Computed values

Crystal & Space group & System & Functional & Remark & Result & measured \\
\hline
BeCdSeTe & Pmm2 & - & r²SCAN & without LO-TO splitting & highest optical phonon frequency at Γ 458 cm⁻¹ & - \\
C16H13Br4N & P-1 & - & r2SCAN+rVV10 & - & mean atoms-in-molecules (AIM) charge on C 0.07 e; mean atoms-in-molecules (AIM) charge on H 0.03 e; mean atoms-in-molecules (AIM) charge on N -1.33 e; mean atoms-in-molecules (AIM) charge on Br -0.07 e & - \\
titanium molybdenum germanide (Ti$_2$MoGe$_2$) & P4/mbm & - & r²SCAN & - & partial DOS of Ti 3d states at E$_F$ per eV and Ti atom 0.44; partial DOS of Mo 4d states at E$_F$ per eV and Mo atom 0.53; partial DOS of Ge 4s states at E$_F$ per eV and Ge atom 0.004; partial DOS of Ge 4p states at E$_F$ per eV and Ge atom 0.066 & - \\
film of rhombohedral RbDyO$_2$(0001) on cubic SiC$_2$N$_4$(110) & - & - & r2SCAN+rVV10 & - & work of interfacial separation 0.21 J/m^2; shortest interfacial contact distance 3.00 Å; potential step due to the interface dipole -4.31 eV & - \\
HfOS & P2$_1$3 & under uniaxial strain of -1.5% in the [001] direction & PET-OMat-S (machine-learned potential) & - & mean atomic volume 15.3 Å3/atom & - \\
C$_{30}$H$_{10}$F$_6$N$_2$O$_4$S$_2$ & P2$_1$/c & at a pressure of 2 GPa & HSE06+D3(BJ) & - & lowest ω$_{opt}$(Γ) (< 0 if imaginary) 41.03 cm⁻¹ & - \\
ZnSc$_2$Se$_4$ spinel & - & - & r²SCAN & - & static k value 16.5 & - \\
C7H6CuIN4 & P-1 & - & r2SCAN+rVV10 shifted to the HSE06 gap & - & calculated blueshift of the absorption onset from the bandgap 0.05 eV; E$_{onset}$ (direct absorption, α = 10/μm) 3.04 eV; direct absorption coefficient at 589 nm 0.00 per μm; ideal solar cell efficiency for a 0.5 μm thick absorber with direct absorption only 11.6 % & - \\
PaNp2S6 & Immm & - & r²SCAN & - & Fermi-level density of states g(E$_F$) in the presence of SOC 0.50 per eV per atom & - \\
CuPtSnS4 & Imma & - & HSE & - & calculated energy band gap 0.00 eV & - \\
BaScCuSe3 & Cmcm & +1.5% uniaxial strain along [100] & HSE & - & calculated energy band gap 1.56 eV & - \\
MgCoCrO4 & Imma, orthorhombic & - & r2SCAN+U & - & maximum local magnetic moment 2.42 μB; saturation magnetic polarisation J$_s$ 0.00 T; lowest energy among non-FM spin configurations, referenced to FM -14 meV per magnetic atom & - \\
Hf2MnPd & P4/mmm & - & r²SCAN & - & ρλ figure of merit along the worst transport axis 14.8 ×10⁻¹⁶ Ω m² & - \\
intermetallic HfRuCoGa & F$\bar{4}$3m & - & r²SCAN & - & lowest ω$_{opt}$(Γ) (< 0 if imaginary) 183.9 cm⁻¹ & - \\
ZnSb & P63/mmc & - & r2SCAN+rVV10 & - & heat of formation 0.10 eV atom⁻¹ & ZnSb (Pbca): formation enthalpy = -3.5 kcal/mol (298 K) \\
erbium palladium arsenide (ErPdAs) & Pnma & - & r²SCAN & - & As 4p-band center vs. E$_F$ (occupied states) -4.04 eV & - \\
α-As$_2$Te$_3$ & C2/m & +1% (001) biaxial strain & r2SCAN+D3(BJ) & - & lowest ω$_{opt}$(Γ) (< 0 if imaginary) 38.65 cm⁻¹ & - \\
CsW(PO$_4$)$_2$ & C2/m & - & r2SCAN+U & - & hole mass along the a-axis 14 m0; effective hole mass parallel to b 15 m0 & - \\
platinum gallium germanide (Pt$_6$Ga$_8$Ge) & R$\bar{3}$ & - & r²SCAN & - & partial DOS of Pt 5d states at E$_F$ per eV and Pt atom 0.13; partial DOS of Ga 4s states at E$_F$ per eV and Ga atom 0.064; partial DOS of Ga 4p states at E$_F$ per eV and Ga atom 0.13; partial DOS of Ge 4s states at E$_F$ per eV and Ge atom 0.081; partial DOS of Ge 4p states at E$_F$ per eV and Ge atom 0.18 & - \\
Pb$_6$(BAs$_4$O$_{16}$)(AsO$_4$) & P$\bar{4}$ & - & r²SCAN & without LO-TO splitting & highest optical phonon frequency at Γ 988 cm⁻¹ & - \\
calcium lanthanum yttrium antimonide (CaLa$_2$YSb$_4$) & P2/m & - & r2SCAN+rVV10 & - & partial DOS of Ca 3d states at E$_F$ per eV and Ca atom 0.29; partial DOS of La 5d states at E$_F$ per eV and La atom 0.22; partial DOS of La 4f states at E$_F$ per eV and La atom 0.099; partial DOS of Y 4d states at E$_F$ per eV and Y atom 0.19; partial DOS of Sb 5s states at E$_F$ per eV and Sb atom 0.003; partial DOS of Sb 5p states at E$_F$ per eV and Sb atom 0.69 & - \\
Hf6RuZn & I4/mmm & - & r²SCAN & - & interstitial electron count per f.u. 0.23 & - \\
Ba2Se3 & P-1 & (010) surface, 4.9 Å film & HISS & - & calculated energy band gap 2.95 eV & - \\
Cs$_2$H$_3$AsSeO$_8$ & P$\bar{1}$ & - & r²SCAN & - & principal EFG component V$_{zz}$ at the As site -11.1 ×10²¹ V/m²; electric field gradient asymmetry η at the arsenic nucleus 0.34; magnitude of the As quadrupole coupling constant 83.2 MHz; highest-frequency As NQR line 42.4 MHz; principal EFG component V$_{zz}$ at the Se site 5.96 ×10²¹ V/m²; electric field gradient asymmetry η at the selenium nucleus 0.38 & - \\